Calculated properties

[DFT-LDA] K₃RbNa₂Ir₂Br₁₂ in Cm, monoclinic (remark: doubtful: it includes the strain energy of another functional's geometry): formation energy referenced to the P3̄m1 phases of Rb₂NaIrBr₆ and K₂NaIrBr₆ = 0.004 meV per atom